Computed values

Crystal & Symmetry & Theory & per-atom electron population of the occupied Ni(3d) states & Centre of gravity of the occupied Ni 3d states with respect to the Fermi energy [eV] & per-atom electron population of the occupied As(4s) states & Centre of gravity of the occupied As 4s states with respect to the Fermi energy [eV] & per-atom electron population of the occupied As(4p) states & Centre of gravity of the occupied As 4p states with respect to the Fermi energy [eV] \\
\hline
CaNi$_3$As$_2$ & C2/m, monoclinic & DFT-r2SCAN & 8.9 & -2.05 & 1.7 & -12.16 & 4.1 & -4.45 \\